Calculated properties

We ran HISS+SOC on InGa2Al3Sb6 (P3m1) and found that its volume of the unit cell (12 atoms) is 355.7 Å³.

We ran HSE on HgTh2N2Se2 (P-4m2) and found that its volume of the unit cell is 313.7 Å³, its number of formula units Z is 2 and its volume per atom is 22.41 Å³.

When SrZn5P4 (P-3m1) is calculated with GGA-PBEsol, the cell volume is 180.5 Å³ and the number of formula units Z is 1.

We ran r2SCAN+rVV10 on NbRu5CoAl5 (I-4m2) and found that its conventional cell volume is 320.2 Å³, its number of formula units Z is 2 and its volume per atom is 13.34 Å³.

When InAl2N3 (I-4m2) is calculated with LDA, the unit cell volume is 139.5 Å³ and the number of atoms in the cell is 12.

When Pt4Ag3 (R3) is calculated with EAM (force field), the volume of the unit cell (hexagonal axes, 21 atoms) is 318.5 Å³ and the volume per atom is 15.17 Å³.

We ran r2SCAN+rVV10 on CuAu2SbTe4 (I-42m) and found that its unit cell volume (Z = 2) is 482.4 Å³.

We ran AM05 on Li2Sr2BrCl5 (P1) and found that its unit cell volume is 249.8 Å³ and its number of atoms in the cell is 10.

We ran MACE-MPA-0 (machine-learned potential) on normal spinel Al2MgO4 and found that its cell volume is 543.2 Å³, its number of formula units Z is 8 and its volume per atom is 9.699 Å³.

We ran LDA on PbGe7 (Pmm2) and found that its unit cell volume is 188.5 Å³, its number of atoms in the cell is 8 and its volume per atom is 23.56 Å³.

When Y2MnTe7 (Cmcm) is calculated with r2SCAN+rVV10, the volume of the unit cell (40 atoms) is 1216 Å³.

We ran vdW-DF on CdHgZn2S4 (Cm) and found that its unit cell volume is 399.7 Å³, its number of formula units Z is 2 and its volume per atom is 24.98 Å³.

We ran GGA-PBEsol on SnSi2N4 (P21/m) and found that its unit cell volume (14 atoms) is 172.6 Å³.

When Cd2Hg3Se2S3 (Cm) is calculated with mBEEF, the volume of the conventional unit cell is 547.5 Å³, the number of formula units Z is 2 and the volume per atom is 27.38 Å³.

We ran r²SCAN on Mg3IrAu2 (P4/mmm) and found that its conventional cell volume (Z = 1) is 99.14 Å³ and its volume per atom is 16.52 Å³.

We ran r²SCAN on Hf2Ti2P5 (C2/m) and found that its unit-cell volume is 327.6 Å³ and its number of formula units Z is 2.

When ordered Ge2.5Si0.5N4 (I-4) is calculated with PET-OMat-S (machine-learned potential), the unit-cell volume is 316.8 Å³, the number of atoms in the cell is 28 and the volume per atom is 11.32 Å³.

We ran GGA-PBEsol on GaAlGe (F-43m) and found that its conventional cell volume (12 atoms) is 238.4 Å³ and its volume per atom is 19.87 Å³.

When Zr2Ru (P-3m1) is calculated with r2SCAN-L, the conventional cell volume is 113.8 Å³ and the number of atoms in the cell is 6.

When cubic CsGeBr3 is calculated with rev-vdW-DF2, the volume of the conventional unit cell (5 atoms) is 171.9 Å³.

When CaSrSn2O6 (P4/mmm) is calculated with GGA-PBE, the unit cell volume is 136.7 Å³ and the number of atoms in the cell is 10.

When InGaZnO4 (R3m) is calculated with MACE-MPA-0 (machine-learned potential), the cell volume V (hexagonal axes) is 256.4 Å³ and the number of atoms in the cell is 21.

When cubic perovskite KMgH3 is calculated with r2SCAN+rVV10, the unit cell volume is 62.85 Å³ and the number of atoms in the cell is 5.

We ran LDA on Ba2CuAgGe6 (Amm2) and found that its unit cell volume (Z = 2) is 416.6 Å³.

When KInBr3 (R-3) is calculated with GGA-PBEsol, the cell volume (hexagonal axes) is 1052 Å³, the number of atoms in the cell is 30 and the volume per atom is 35.08 Å³.

When UAsN (P4/nmm) is calculated with r2SCAN+rVV10, the cell volume V is 109.7 Å³ and the number of atoms in the cell is 6.

When InGa2P2As (P1) is calculated with r²SCAN, the unit cell volume is 273.3 Å³, the number of atoms in the cell is 12 and the volume per atom is 22.78 Å³.

When SrCaZnS3 (Cmcm) is calculated with PET-MAD-S 1.6 (machine-learned potential), the unit cell volume is 558.6 Å³ and the number of atoms in the cell is 24.

When MnPt5 (P4/mmm) is calculated with MACE-MPA-0 (machine-learned potential) (remark: not the ground state), the unit cell volume (6 atoms) is 92.58 Å³ and the volume per atom is 15.43 Å³.

When MgAu2O4 (I41/a) is calculated with r²SCAN, the unit cell volume is 331.5 Å³ and the number of formula units Z is 4.

We ran HSE06+D3 on As2Se3S (Cm) and found that its volume of the conventional unit cell is 591.8 Å³ and its number of atoms in the cell is 24.

We ran GGA-PBEsol on NbTe4 (P4/mcc) and found that its unit cell volume (10 atoms) is 283.3 Å³.